1. Ag3 Nb1 Se2 Te2 in Cmm2: SOGGA (remark: doubtful) electron effective mass 1.02 m_e
2. BaRh4S8 in C2/m: r²SCAN electron effective mass 1.00 m_e
3. P1 Rb3 in P6_3/mmc: r2SCAN+rVV10 electron effective mass 0.18 m_e
4. Co2 K6 O7 in P2_1/c: r2SCAN+U electron effective mass 41.00 m_e
5. Mg6Bi2PN in Fm-3m: r²SCAN electron effective mass 0.11 m_e
6. F7 Sr1 Ta1 in P2_1/m: r²SCAN electron effective mass 15.00 m_e
7. F6 K2 Sn1 in P4_2/mnm: r²SCAN electron effective mass 0.74 m_e
8. Li1 Na2 P1 Se4 in I-4: AM05 electron effective mass 0.81 m_e
9. C8H12BClN4Se2Zn in P-1: r2SCAN+rVV10 electron effective mass 2.10 m_e
10. Mo3 S2 Se1 Te3 in Cm: SCAN+rVV10 electron effective mass 0.58 m_e
11. Gd2GeAt2 in R-3m: r2SCAN+rVV10 electron effective mass 0.47 m_e
12. Cd4SSeTe2 in I-42m: r²SCAN electron effective mass 0.10 m_e
13. ordered Ge3Sn0.5Si1.5C3 in Pm, +2% biaxial (001) strain at constant perpendicular cell length: rSCAN electron effective mass 0.28 m_e
14. Ba1 Fe1 N2 in Cmce: r²SCAN electron effective mass 2.60 m_e
15. Au1 Sc1 Se2 in R3m: optB88-vdW electron effective mass 0.44 m_e
16. Ba2 O6 Pb1 Zr1 in Fm-3m: LDA (VWN) electron effective mass 0.38 m_e